Computed values

Formula	Symmetry	System	Theory	Remark	Result	experiment
Sr-Ca-Rh-In compound SrCa2RhIn	P4/mmm, no. 123	-	r²SCAN	-	principal component of the electric field gradient at the indium site -27.9 ×10²¹ V/m²; electric field gradient asymmetry η at the indium nucleus 0.00; abs(C_Q) for In 521 MHz; highest nuclear quadrupole resonance frequency of indium 86.9 MHz	-
sodium cadmium iridium hydride (NaCdIrH6)	F-43m, no. 216	in the unit cell of NaMgIrH6	r²SCAN	without LO-TO splitting	highest optical phonon frequency at Γ 2166 cm-1	-
copper tantalum oxide (Cu9Ta16O48)	Fmmm, no. 69	-	r2SCAN+U	-	shortest Ta–O distance 1.92 Å; shortest Cu–O distance 1.98 Å	-
AgIr(SO4)2	C2/m, no. 12	missing Ag atom	r2SCAN with HSE06 band edges	further charges may be stable	free-to-bound emission linewidth at 300 K (electron capture in charge state 0) 0.59 eV	-
Rb2C2O4	Pbam	holes	r2SCAN+SOC	The holes are so heavy that they may hop rather than move in bands, which the calculation assumes	900 K Seebeck coefficient when doped to 1e+18 carriers per cubic centimeter 841 μV/K; 900 K Seebeck coefficient when doped to 1e+19 carriers per cubic centimeter 642 μV/K; 900 K Seebeck coefficient when doped to 1e+20 carriers per cubic centimeter 444 μV/K; 900 K Seebeck coefficient when doped to 1e+21 carriers per cubic centimeter 245 μV/K	-
Ni-In-Bi compound Ni2In2Bi	P3m1, no. 156	neutral Ni on the Bi site, 30-atom cell, chemical potentials of the pure elements	AM05	doubtful: it includes the strain energy of another functional's geometry	ΔE_f 0.03 eV	-
CaBi3O4Br3	I4mm, no. 107	-	r2SCAN+rVV10 shifted to the HSE06 gap	-	calculated absorption onset relative to the band gap 0.40 eV; lowest photon energy with direct absorption coefficient α_dir ≥ 10 μm⁻¹ 3.86 eV; coefficient of direct absorption for 589 nm light 0.81 per μm; limiting efficiency of a 0.5-micrometre-thick solar cell based on the direct absorption spectrum 16.2 %	-
lithium protactinium plutonium selenide (Li3Pa2PuSe6)	C2/m, no. 12	-	r²SCAN	-	valence-band hole effective mass at an angle of 2° to a 2.1 m_e; hole effective mass along b 2.4 m_e; valence-band hole effective mass at an angle of 2° to the reciprocal axis c* 21 m_e	-
Ba2MgAsP	Cmc21	-	r2SCAN+rVV10	-	rigidity modulus 24.7 GPa; Young's modulus E 61.5 GPa; Poisson ratio (ν) 0.25; D_calc 4.30 g cm⁻³; bulk modulus B 40.2 GPa; universal anisotropy 0.33	-
potassium calcium iron chloride (KCaFeCl5)	C2/c, no. 15	-	HSE	-	calculated smallest direct band-gap energy E_g,dir 3.76 eV	-
yttrium rhodium iridium germanide (Y2RhIr3Ge4)	P-4m2, no. 115	-	r²SCAN	-	principal component of the electric field gradient at the yttrium site 3.31 ×10²¹ V/m²; electric field gradient asymmetry η at the yttrium nucleus 0.18; electric field gradient asymmetry η at the rhodium nucleus 0.00	-
Ru-Ni-Cu-Al compound RuNiCuAl2	P3m1, no. 156	3 GPa	GGA-PBEsol	-	atomic volume 13.6 A^3/atom	-
CuFeO2	Pna21	-	r2SCAN+U	-	D_calc 5.27 g cm⁻³	CuFeO2 (delafossite, R-3m): density 5.41 g/cm³ (natural mineral)
Sr3CaF8	I4/mmm	-	r²SCAN	-	Fröhlich coupling constant α for electrons 3.86; polaronic binding energy of a conduction electron 205 meV; electron effective mass including polaronic renormalisation 1.3 m_e; effective LO phonon energy ħω_LO 50 meV	-
Rb2MoO3(SeO3)	Pnma, no. 62	for T = 300 K	r²SCAN	-	lattice thermal conductivity along the b axis 0.63 W/mK; lattice part of the thermal conductivity along c 0.50 W/mK	-
TiNF (titanium nitride fluoride)	Pmmn, no. 59	-	r2SCAN+rVV10	-	average partial charge on titanium by Bader partitioning 2.20 e; average partial charge on nitrogen by Bader partitioning -1.47 e; average partial charge on fluorine by Bader partitioning -0.74 e	-